Calculated properties

We ran PET-OMat-S (machine-learned potential) on Co4Pd3Pt2Ni4 (Cm) and found that its bulk modulus is 176 GPa.

When Ni8ZnP2 (P-1) is calculated with r²SCAN, the bulk modulus is 201 GPa.

We ran r²SCAN on cesium scandium double molybdate (P-3m1) and found that its bulk modulus is 30 GPa.

We ran MACE-MPA-0 (machine-learned potential) on Ge11C (P3m1) and found that its bulk modulus is 69 GPa.

We ran r²SCAN on La2AgGa7 (P-4m2) and found that its bulk modulus is 78 GPa.

We ran r²SCAN on HfCd (P4/nmm) and found that its bulk modulus is 88 GPa.

When Ga5N3O3 (Pmm2) is calculated with HSE, the bulk modulus is 121 GPa.

We ran r²SCAN on GaZrSe (P4/nmm) and found that its bulk modulus is 107 GPa.

When Ti4N4SO (Cm) is calculated with SevenNet-0 (machine-learned potential), the bulk modulus is 42 GPa.

When Sr5Ta4O15 (P-3m1) is calculated with r²SCAN, the bulk modulus is 137 GPa.

When La2Y4Sn3O2 (I4/mmm) is calculated with r²SCAN, the bulk modulus is 74 GPa.

We ran r²SCAN on La4NiRh3 (Pmm2) and found that its bulk modulus is 73 GPa.

When Ta3SiC (Cmcm) is calculated with r²SCAN, the bulk modulus is 256 GPa.

We ran r²SCAN+rVV10 on Bi5Al3Br12 (R-3c) and found that its bulk modulus is 19 GPa.

When Mn3CoP4 (Pm) is calculated with r²SCAN, the bulk modulus is 124 GPa.

We ran r²SCAN on La2Au4ZnSn (P-3m1) and found that its bulk modulus is 87 GPa.